Task: estimate the OFR2 result for MgTaPd6 (P4/mmm).
Answer: cell volume (8 atoms) 119.5 Å³

Q: What does WC give for ordered Ge0.5Si0.5O2 (Cmmm)?
A: The cell volume (12 atoms) is 105.3 Å³.

Q: What does PET-OMat-S (machine-learned potential) give for Sr2AuCrO4 (P4/mmm) (remark: not the ground state)?
A: The cell volume (Z = 1) is 120.5 Å³.

Q: What does DFT (r2SCAN) give for BaCu2O2 (I41/amd)?
A: The cell volume (Z = 4) is 329.8 Å³.

Q: What does DFT (r2SCAN) give for CrTiO2N (P-1)?
A: The cell volume (10 atoms) is 100.3 Å³ and the volume per atom is 10.03 Å³.

Q: What does PBE+D3(BJ) give for zinc(II) sulfide (ZnS) (P63/mmc)?
A: The cell volume is 65.05 Å³ and the number of formula units Z is 2.

Task: estimate the SG4 result for LaTaN2O (Ima2).
Answer: cell volume 259.5 Å³ and number of atoms in the cell 20

Task: estimate the r2SCAN+D4 result for GaAlCl4 (P4/nbm).
Answer: cell volume (12 atoms) 319.4 Å³

Q: What does DFT (r2SCAN) give for Rh2SnBi (P21/c)?
A: The cell volume is 313.1 Å³ and the number of formula units Z is 4.

Q: What does DFT (r2SCAN) give for Al3InNPAs2 (Pmm2)?
A: The cell volume is 159.3 Å³ and the number of formula units Z is 1.

Q: What does PBE+rVV10L give for Cs2PdC2 (P-3m1)?
A: The cell volume is 146.5 Å³ and the number of atoms in the cell is 5.

Task: estimate the hybrid DFT (HSE06) result for NaNi2Ga (P63/mmc).
Answer: cell volume 144.5 Å³ and number of formula units Z 2